DFT results

[r²SCAN+rVV10] Cs2GeTe2S (space group P-1): unit cell volume = 476.4 Å³, number of atoms in the cell = 12
[DFT (PBEsol)] Fe2Co3Ni (space group P4mm): unit cell volume = 63.83 Å³, number of formula units Z = 1
[DFT (r2SCAN)] Ga₂ScAlO₆ (space group #1): conventional cell volume = 215.6 Å³, number of atoms in the cell = 20, volume per atom = 10.78 Å³
[DFT (LDA)] WZrS₂Te₂ (space group #187): volume of the conventional unit cell = 127.5 Å³, number of formula units Z = 1
[hybrid DFT (HSE06)] ZrV₂C (space group #63): volume of the conventional unit cell (16 atoms) = 203.0 Å³
[MACE-MPA-0 (machine-learned potential)] TaPdGe (space group #189): unit-cell volume (Z = 3) = 143.3 Å³, volume per atom = 15.92 Å³
[GFN1-xTB (tight binding)] CuI₂ (space group #123): conventional cell volume = 111.6 Å³, number of formula units Z = 1
[DFT (PBE)] HfSnS₄ (space group #51): volume of the unit cell (Z = 2) = 308.1 Å³
[DFT (r2SCAN)] HfZr2NbN4 (space group R-3m): unit cell volume (hexagonal axes, Z = 3) = 278.2 Å³
[SevenNet-l3i5 (machine-learned potential)] MgSi (space group #2): unit-cell volume (Z = 6) = 226.9 Å³
[EAM (force field)] FeCoAu₄ (space group #6) (remark: doubtful: it relaxed to a cell whose proportions differ from the given one's by over 8%): unit cell volume = 90.21 Å³, number of formula units Z = 1
[MACE-MPA-0+D3(BJ) (machine-learned potential)] C4H8N2O4 (space group C2/m): volume of the unit cell (36 atoms) = 339.1 Å³, volume per atom = 9.420 Å³
[DFT (r2SCAN)] InAl₂As₃ (space group #44): unit-cell volume = 294.7 Å³, number of formula units Z = 2
[PET-OMAD-S (machine-learned potential)] K2PtCl6-type Rb₂TiCl₆: unit cell volume (Z = 4) = 971.2 Å³
[optB88-vdW] rutile-type IrO₂: unit cell volume (6 atoms) = 65.07 Å³
[DFT (LDA)] NaLiVF6 (space group P312): unit cell volume = 94.54 Å³, number of formula units Z = 1